Calculated properties

With r²SCAN, we obtain for Cu₂GaAl₃ (space group P-4m2, tetragonal) a shear modulus of 55 GPa and a Young's modulus of 140 GPa. Calculations on Magnéli phase Ti₉O₁₇ with r2SCAN+U yield a shear modulus of 98.2 GPa, a Young's modulus of 254 GPa, a Poisson ratio of 0.29, a density of 4.23 g/cm³, a hydrostatic bulk modulus of 203 GPa and a universal anisotropy index of 0.50. Calculations on cubic perovskite AgMgF₃ with r²SCAN yield a shear modulus of 44.4 GPa, a Young's modulus of 115 GPa, a Poisson ratio of 0.29, a density of 5.25 g/cm³, a hydrostatic bulk modulus of 92.9 GPa and a universal anisotropy index of 0.21. Calculations on Al8Ge (space group I4/mmm) with r²SCAN yield a shear modulus of 31.3 GPa, a Young's modulus of 84.0 GPa, a Poisson ratio of 0.34, a density of 3.30 g/cm³, a hydrostatic bulk modulus of 88.6 GPa and a universal anisotropy index of 0.11.